When a sheet of Ti₂Te₂P (two monolayers stacked with a 180° twist, tellurium above tellurium) is calculated with SCAN, the DOS within ~0.2 eV of E_F is 0.406 states/eV per atom. When IrPtNiAl₃ (P4mm, No. 99) is calculated with GGA-PBEsol, the DOS within ~0.2 eV of E_F is 0.314 states/eV per atom, the Hill shear modulus is 75.12 GPa, the aggregate Young's modulus Y (VRH) is 200.9 GPa, the C11 is 287.5 GPa, the C12 is 151.3 GPa and the C13 is 186.6 GPa. When B2 CoAl (Pm3̄m, No. 221) (external pressure of 12 GPa) is calculated with DFT-LDA, the DOS within ~0.2 eV of E_F is 0.346 states/eV per atom and the average Fermi velocity is 3.290 10⁵ m/s. We ran r²SCAN on AgCuSn₂ (P3̄m1, No. 164) and found that its DOS within ~0.2 eV of E_F is 0.323 states/eV per atom and its average Fermi velocity is 11.00 10⁵ m/s. When TiCrP (P6̄2m, No. 189) (external pressure of 15 GPa) is calculated with GGA-PBEsol, the DOS within ~0.2 eV of E_F is 0.474 states/eV per atom. We ran WC on In₂Cu (P3̄m1, No. 164) and found that its DOS within ~0.2 eV of E_F is 0.359 states/eV per atom. We ran r²SCAN on CrC₂ (P6₂22, No. 180) and found that its DOS within ~0.2 eV of E_F is 0.493 states/eV per atom. We ran r²SCAN on rock-salt ScAs (Fm-3m) (-2.4% biaxial strain in the (001) plane) and found that its DOS within ~0.2 eV of E_F is 0.109 states/eV per atom, its unscreened plasma energy averaged over polarisation directions is 2.794 eV, its basal-plane Drude plasma energy ħω_p is 2.841 eV, its ħω_p,c is 2.698 eV, its orientation-averaged ρλ product is 48.10 10⁻¹⁶ Ω m² and its product of resistivity and electron mean free path in the ab plane is 46.80 10⁻¹⁶ Ω m². We ran GGA-PBE on Nb2CSi (P-6m2) and found that its DOS within ~0.2 eV of E_F is 0.446 states/eV per atom and its average Fermi velocity is 2.938 10⁵ m/s. We ran GGA-PBEsol on AlB2-type HfB2 (P6/mmm) and found that its DOS within ~0.2 eV of E_F is 0.100 states/eV per atom, its unscreened plasma energy averaged over polarisation directions is 4.746 eV, its basal-plane Drude plasma energy ħω_p is 4.824 eV, its orientation-averaged ρλ product is 21.49 10⁻¹⁶ Ω m², its product of resistivity and electron mean free path in the ab plane is 20.82 10⁻¹⁶ Ω m² and its ρλ product along [001] is 22.95 10⁻¹⁶ Ω m². We ran AM05 on TaHf₂C₃ (P3̄m1, No. 164) (using the TaNb₂C₃ cell parameters) and found that its DOS within ~0.2 eV of E_F is 0.223 states/eV per atom. We ran GGA-PBEsol on rock salt LaS (Fm3̄m, No. 225) (+3% biaxial strain in (001), no Poisson relaxation) and found that its DOS within ~0.2 eV of E_F is 0.607 states/eV per atom, its average Fermi velocity is 6.556 10⁵ m/s, its unscreened plasma energy averaged over polarisation directions is 5.551 eV, its basal-plane Drude plasma energy ħω_p is 5.448 eV, its ħω_p,c is 5.752 eV and its orientation-averaged ρλ product is 11.57 10⁻¹⁶ Ω m². We ran r²SCAN on inverse perovskite Sc₃AlC and found that its DOS within ~0.2 eV of E_F is 0.128 states/eV per atom. We ran GGA-PBEsol on TaNi₂Ga (Fm3̄m, No. 225) and found that its DOS within ~0.2 eV of E_F is 0.544 states/eV per atom, its average Fermi velocity is 3.688 10⁵ m/s, its Hill shear modulus is 45.58 GPa, its aggregate Young's modulus Y (VRH) is 127.7 GPa, its C11 is 234.3 GPa and its C12 is 205.3 GPa. When ZrTe (P-6m2) (+1.2% uniaxial strain along [0001]) is calculated with GGA-PBEsol (remark: doubtful), the DOS within ~0.2 eV of E_F is 0.136 states/eV per atom. When hcp Fe (P63/mmc) (+2.25% shear strain between [1-100] and [11-20]) is calculated with GGA-PBE, the DOS within ~0.2 eV of E_F is 1.138 states/eV per atom, the average Fermi velocity is 3.909 10⁵ m/s, the energy difference ΔE with respect to the unstrained lattice is 2.979 meV per atom and the shear stress component is 4.103 GPa. When CuS (P6₃/mmc, No. 194) is calculated with GGA-PBEsol, the DOS within ~0.2 eV of E_F is 0.700 states/eV per atom, the average Fermi velocity is 4.706 10⁵ m/s, the unscreened plasma energy averaged over polarisation directions is 5.788 eV, the basal-plane Drude plasma energy ħω_p is 4.818 eV, the ħω_p,c is 7.354 eV and the orientation-averaged ρλ product is 7.755 10⁻¹⁶ Ω m². We ran GGA-PBE on B2 ScRu (Pm3̄m, No. 221) and found that its DOS within ~0.2 eV of E_F is 0.878 states/eV per atom and its average Fermi velocity is 5.412 10⁵ m/s. When BaGe (Cmcm, No. 63) is calculated with GGA-PBE, the DOS within ~0.2 eV of E_F is 0.346 states/eV per atom. When Nb2AlC MAX phase (P63/mmc) (at 4 GPa) is calculated with GGA-PBE, the DOS within ~0.2 eV of E_F is 0.393 states/eV per atom. We ran PW91 on RhAl₃ (Pm3̄m, No. 221) and found that its DOS within ~0.2 eV of E_F is 0.337 states/eV per atom, its Hill shear modulus is 41.32 GPa, its aggregate Young's modulus Y (VRH) is 112.4 GPa, its C11 is 199.3 GPa, its C12 is 101.4 GPa and its C44 is 36.89 GPa. When beta-Sn (I4₁/amd, No. 141) is calculated with r²SCAN, the DOS within ~0.2 eV of E_F is 0.448 states/eV per atom, the average Fermi velocity is 13.26 10⁵ m/s and the total energy with respect to the diamond structure is 122.8 meV per atom. We ran GGA-PBEsol on AlB2-type NbB₂ and found that its DOS within ~0.2 eV of E_F is 0.335 states/eV per atom, its average Fermi velocity is 8.300 10⁵ m/s, its unscreened plasma energy averaged over polarisation directions is 8.523 eV, its basal-plane Drude plasma energy ħω_p is 8.414 eV, its ħω_p,c is 8.738 eV and its orientation-averaged ρλ product is 6.014 10⁻¹⁶ Ω m². When fluorite-type CoSi2 (Fm-3m) (-1% uniaxial strain along [110]) is calculated with GGA-PBEsol, the DOS within ~0.2 eV of E_F is 0.338 states/eV per atom, the average Fermi velocity is 7.518 10⁵ m/s, the unscreened plasma energy averaged over polarisation directions is 6.505 eV, the orientation-averaged ρλ product is 9.112 10⁻¹⁶ Ω m², the energy difference ΔE with respect to the unstrained lattice is 0.816 meV per atom and the uniaxial stress (tension positive) is -2.024 GPa. In experiments on unstrained CoSi2 (Fm-3m), the plasma energy is 5.8 eV (optical).